Calculated properties

Formula, Symmetry, Case, Method, Remark, Electron effective mass [m_e]
Y3TaO7, Cmcm, -1% (001) biaxial strain, DFT (PBE), doubtful, 1.63
KO3Br, R3m, +1.2% (0001) biaxial strain, DFT (PBEsol), -, 0.66
Rb2MgCdI6, Fm-3m, -, r2SCAN+rVV10, -, 0.20
wolframite-type ScTaO4, P2/c, -, DFT (LDA), -, 1.71
CaCN2, R-3m, -, BLYP, -, 0.63
Ga2AlN3, I-4m2, -, DFT (PBE), -, 0.19
Cd6Se5Te, Cm, +0.75% (010) biaxial strain, DFT (PBEsol), doubtful: the gap is so narrow that the bands may be inverted, 0.05
BaCa6O7, Immm, -, DFT (r2SCAN), -, 0.73